1. Zr2TiCl6 [Cm]: r2SCAN+rVV10 cell volume V 373.3 Å³, number of atoms in the cell 18, volume per atom 20.74 Å³
2. KRbCdFCl3 [Imm2]: SevenNet-l3i5 (machine-learned potential) volume of the conventional unit cell 395.4 Å³, number of formula units Z 2
3. HfSiO4 [Cmmm]: MACE-MPA-0+D3(BJ) (machine-learned potential) volume of the unit cell (Z = 2) 120.4 Å³
4. NbVW2 [F-43m]: SOGGA conventional cell volume (Z = 4) 245.3 Å³
5. RbBeBr3 [Immm]: r2SCAN+rVV10 unit cell volume 598.8 Å³, number of atoms in the cell 20, volume per atom 29.94 Å³
6. RuPd2NiGe2 [P4/nmm]: SevenNet-0 (machine-learned potential) volume of the conventional unit cell (12 atoms) 174.9 Å³, volume per atom 14.57 Å³
7. CaGeTe2 [Pm]: r2SCAN+rVV10 cell volume (Z = 1) 122.0 Å³
8. TiTa4C5 [R-3m]: r²SCAN volume of the conventional unit cell (hexagonal axes, Z = 3) 327.9 Å³, volume per atom 10.93 Å³
9. HgZnSe2 [Pna21]: Stillinger-Weber (force field) volume of the conventional unit cell 405.3 Å³, number of formula units Z 4, volume per atom 25.33 Å³
10. AlBP2 [P3m1]: r²SCAN unit cell volume (Z = 2) 127.7 Å³
11. Ga5BiAl2O12 [R3]: PBEsol volume of the conventional unit cell (hexagonal axes) 605.5 Å³, number of formula units Z 3, volume per atom 10.09 Å³
12. thortveitite-type Mg2As2O7: SevenNet-0 (machine-learned potential) volume of the unit cell (Z = 2) 270.7 Å³
13. VNbC2 [P-6m2]: PBEsol volume of the unit cell (4 atoms) 39.45 Å³
14. MnNiIrPt [Pmmm]: PET-OMat-S (machine-learned potential) cell volume (Z = 1) 53.74 Å³, volume per atom 13.44 Å³
15. CdSn2As2 [Pc]: r2SCAN+rVV10 unit cell volume (10 atoms) 266.4 Å³
16. Y2Ge [Cmcm]: r²SCAN volume of the unit cell 319.1 Å³, number of atoms in the cell 12, volume per atom 26.59 Å³
17. Y3GaC [Pm-3m]: r²SCAN volume of the conventional unit cell (Z = 1) 114.4 Å³, volume per atom 22.88 Å³
18. SrZnAl2 [Cmcm]: r²SCAN unit cell volume (16 atoms) 364.0 Å³
19. K4ZrTe3Se [Pnma]: r2SCAN+rVV10 conventional cell volume 1435 Å³, number of atoms in the cell 36
20. MgCdSn2O4 [Pm]: MACE-MPA-0+D3(BJ) (machine-learned potential) unit cell volume (8 atoms) 130.0 Å³
21. Ba5SeS3Te [Imm2]: HSE06 cell volume V 714.2 Å³, number of formula units Z 2
22. Mo3B4 [Immm]: WC unit cell volume 133.4 Å³, number of atoms in the cell 14
23. Zn2SiO4-II: r2SCANh volume of the conventional unit cell 315.0 Å³, number of atoms in the cell 28, volume per atom 11.25 Å³
24. Ga2AlAsTe3 [Cm]: r²SCAN volume of the unit cell 405.2 Å³, number of atoms in the cell 14, volume per atom 28.94 Å³
25. double perovskite Ba2YTaO6 [Fm-3m]: PET-OMat-S (machine-learned potential) unit cell volume 620.0 Å³, number of atoms in the cell 40, volume per atom 15.50 Å³
26. LuH2Br [R-3m]: rVV10 unit cell volume (hexagonal axes) 357.6 Å³, number of formula units Z 6
27. Nowotny–Juza LiCdAs: r²SCAN unit-cell volume (12 atoms) 247.6 Å³
28. Eu2BrClF2 [P4mm]: r²SCAN cell volume (Z = 1) 123.2 Å³
29. BaLuPd2Ga2 [P-3m1]: r2SCAN+SOC conventional cell volume (Z = 1) 137.3 Å³, volume per atom 22.89 Å³
30. Ti8C5 [R-3m]: PBEsol cell volume V (hexagonal axes) 471.4 Å³, number of atoms in the cell 39
31. Al4SbAs3 [P-43m]: SCAN unit cell volume 194.8 Å³, number of atoms in the cell 8
32. Pb3Si [Pmma]: r2SCAN+SOC conventional cell volume 285.7 Å³, number of atoms in the cell 8